Formula; Space group; System; experimental value; Method; Remark; Result
monoclinic Ta4O (310); C2/m, no. 12; -; -; DFT (PBEsol); -; surface energy per unit area 2.2 J m-2
monoclinic FeCoSi; C2/m, no. 12; -; -; r2SCAN meta-GGA; -; formation energy -0.3 eV per atom
triclinic Ca4RhIn; P-1, no. 2; spin-orbit: if heavy; -; linear response in r2SCAN; -; r2SCAN electron-phonon coupling constant λ including any spin-orbit correction 0.24
monoclinic Ca2LaRuO6 (10-1); Pc, no. 7; O-terminated, with O, O and CaLaRu beneath, from the bulk band edges; -; r2SCAN meta-GGA; -; VBM depth below vacuum 5.1 eV
InSe3; P1; holes; -; r2SCAN with spin–orbit coupling; The undoped crystal's own electrons and holes change the coefficient by 10 μV/K or more up to 10¹⁹ per cm³ at 900 K, and the second set's often at heavier doping and lower temperature too. Those values, of which some even have their sign reversed, hang on the gap, and on giving electrons and holes the same relaxation time. r2SCAN usually makes a gap too narrow. HSE06 gives these bands a gap of 1.40 eV; "thermoelectric power (TEP) at 300 K with doping of 1e+18 per cubic centimetre 623 μV/K; thermoelectric power (TEP) at 300 K with doping of 1e+19 per cubic centimetre 426 μV/K; thermoelectric power (TEP) at 300 K with doping of 1e+20 per cubic centimetre 233 μV/K; thermoelectric power (TEP) at 300 K with doping of 1e+21 per cubic centimetre 67 μV/K"
orthorhombic AsTe5; Cmmm, no. 65; -; -; r2SCAN+rVV10; -; "first-neighbor distance r(As–Te) 2.93 Å; nearest-neighbour Te–Te distance 3.05 Å"
orthorhombic Ca2GaAlO5; Ima2, no. 46; for T = 300 K; -; r2SCAN meta-GGA; -; "lattice thermal conductivity along the a axis within a single 100 nm grain 3.8 W/mK; lattice thermal conductivity along the b axis within a single 100 nm grain 3.7 W/mK; c-axis κph within one 100 nm crystallite 4.0 W/mK"
F-43m GaAs(110) on Fd-3m Si(110); -; -; the interface of Si with GaAs: conduction band offset 0.19 eV (GaAs's edge is the higher, (110) face, amorphous Si on GaAs(110), photoemission); r2SCAN+rVV10 with HSE06 band edges; this method missed its lab check; conduction band lineup (GaAs measured from Si) 0.36 eV